Calculated properties

HSE06 hybrid DFT predicts that interstitial W (W<sub>i</sub>) diffusion in polar orthorhombic hafnium oxide (space group Pca2<sub>1</sub>) (+6 charge state) has a migration energy along [0 0 1] of 2.66 eV.
r2SCAN meta-GGA predicts that interstitial Cl (Cl<sub>i</sub>) diffusion in zircon-type ZrSiO<sub>4</sub> (space group I4<sub>1</sub>/amd) (+1 charge state) has a migration energy along [0 0 1] of 0.32 eV and an activation barrier for 3D migration (upper bound) of 0.80 eV.
r2SCAN meta-GGA predicts that Zn migration by the vacancy mechanism in CaF2 (fluorite-type, on Ca's site, paired with a vacancy of Ca, charge -2) (remark: this method missed its lab check) has an energy barrier for migration in three dimensions of 1.71 eV.
HSE06 hybrid DFT gives the N–vacancy pair moving on the S sublattice in bulk 2H-tungsten disulfide (space group P6<sub>3</sub>/mmc) (+1 charge state) a migration energy in the (0 0 1) plane of 3.68 eV and a highest transition state energy for dopant hopping of 3.68 eV.
CCSD(T) embedded in RPA+ predicts that the C–vacancy pair moving on the O sublattice in α-quartz silica (neutral, unpaired electrons: 2) (remark: The r2SCAN search in the smaller supercell gave a path whose top lies 0.2 eV above this path's highest saddle in that same cell; this method missed its lab check) has an energy barrier for migration in three dimensions of 4.75 eV.
r2SCAN meta-GGA gives interstitial Pt (Pt<sub>i</sub>) diffusion in bixbyite indium oxide (+2 charge state) (remark: r2SCAN's barrier changed by +0.32 eV from the smaller supercell to the larger, so it may not be converged in the cell's size; this method missed its lab check) an energy barrier for migration in three dimensions of 1.33 eV.
r2SCAN meta-GGA predicts that interstitial O (O<sub>i</sub>) diffusion in zinc-blende ZnTe (space group F-43m) (neutral) has a 3D migration energy barrier E<sub>m</sub> of 0.88 eV.
RPA+ on r2SCAN's orbitals gives interstitial Cu (Cu<sub>i</sub>) diffusion in zinc-blende cadmium telluride (+1 charge state) (remark: this method missed its lab check) an energy barrier for migration in three dimensions of 0.43 eV.
r2SCAN+rVV10 on a learned potential's paths gives Se diffusion via vacancies in rock-salt calcium selenide (ion charge: -2, path: the easiest) a migration energy barrier of 2.01 eV.
r2SCAN meta-GGA gives interstitial Hf (Hf<sub>i</sub>) diffusion in bulk 2H-tungsten diselenide (space group P6<sub>3</sub>/mmc) (+2 charge state, unpaired electrons: 2) (remark: r2SCAN's barrier changed by -0.15 eV from the smaller supercell to the larger, so it may not be converged in the cell's size) a migration energy in the (0 0 1) plane of 0.96 eV and an activation barrier for 3D migration (upper bound) of 3.32 eV.
r2SCAN on a learned potential's paths predicts that interstitial S (S<sub>i</sub>) diffusion in cubic ordered ZnSe<sub>0.75</sub>S<sub>0.25</sub> (space group P-43m) (path: the easiest) has a migration energy barrier of 0.50 eV.
HSE06 hybrid DFT predicts that interstitial Ag (Ag<sub>i</sub>) diffusion in orthorhombic disilicon dinitride oxide (neutral, unpaired electrons: 1) (remark: this method missed its lab check) has a migration energy along the [0 0 1] direction of 0.48 eV.
r2SCAN meta-GGA predicts that interstitial F (F<sub>i</sub>) diffusion in bixbyite yttrium oxide (-1 charge state) (remark: this method missed its lab check) has an energy barrier for migration in three dimensions of 1.90 eV.
RPA+ on HSE06's orbitals predicts that interstitial In (In<sub>i</sub>) diffusion in ordered ferroelectric Hf<sub>0.5</sub>Zr<sub>0.5</sub>O<sub>2</sub> (+3 charge state) (remark: r2SCAN's barrier changed by +0.40 eV from the smaller supercell to the larger, so it may not be converged in the cell's size; r2SCAN's value in the smaller cell, where this and the later corrections are taken, differs from the larger cell's by 0.41 eV; this method missed its lab check) has a migration energy along the [1 0 0] direction of 2.24 eV.
r2SCAN meta-GGA predicts that interstitial Au (Au<sub>i</sub>) diffusion in θ-alumina (space group C2/m) (+1 charge state) has a migration energy along [0 1 0] of 0.40 eV, an upper bound on the migration barrier in the (2 0 -1) plane of 2.54 eV and an activation barrier for 3D migration (upper bound) of 3.12 eV.
HSE06 hybrid DFT predicts that the F–vacancy pair moving on the O sublattice in zircon-type hafnium silicate (+1 charge state) (remark: In earlier runs, with structures that HSE06 relaxed itself, its barrier was 4.30 eV, so r2SCAN's may not suit this or the later methods; this method missed its lab check) has an energy barrier for migration in three dimensions of 4.42 eV.
HSE06 hybrid DFT predicts that interstitial B (B<sub>i</sub>) diffusion in garnet YAG (+3 charge state) (remark: this method missed its lab check) has an energy barrier for migration in three dimensions of 1.24 eV.
r2SCAN meta-GGA gives Ar migration by the interstitial mechanism in InGaAs2 (ordered zinc-blende, charge 0) (remark: In r2SCAN, at the highest saddle, a mostly filled level lies 0.19 eV above the host's conduction edge, so with that method's gap the defect may not hold this charge there) a diffusion barrier in the (0 0 1) plane of 0.83 eV.
r2SCAN on a learned potential's paths gives Ba diffusion via vacancies in orthorhombic BaRhIn<sub>4</sub> (space group Pmma) (path: the easiest) a migration energy barrier of 1.79 eV.
HSE06 hybrid DFT predicts that the Sn–vacancy pair moving on the Al sublattice in wurtzite aluminum nitride (space group P6<sub>3</sub>mc) (-2 charge state) has a migration energy in the (0 0 1) plane of 2.73 eV and a highest transition state energy for dopant hopping of 1.45 eV.
CCSD(T) embedded in RPA+ gives interstitial Au (Au<sub>i</sub>) diffusion in wurtzite zinc oxide (+1 charge state) (remark: this method missed its lab check) an energy barrier for migration in three dimensions of 1.14 eV.
r2SCAN+rVV10 on a learned potential's paths predicts that In migration by the interstitial mechanism in zinc-blende InP (space group F-43m) (charge: 3, path: the easiest) has a migration energy barrier of 0.89 eV.
r2SCAN meta-GGA gives Si migration by the interstitial mechanism in GaP (space group F-43m) (zinc-blende, charge +2) a 3D migration energy barrier E<sub>m</sub> of 0.99 eV.
CCSD(T) embedded in RPA+ predicts that S migration by the interstitial mechanism in SiC (3C, charge 0) (remark: r2SCAN's barrier changed by +0.32 eV from the smaller supercell to the larger, so it may not be converged in the cell's size; The region's orbitals weren't clearly set apart from the rest in both structures, so the two regions may not be alike; this method missed its lab check) has an energy barrier for migration in three dimensions of 1.33 eV.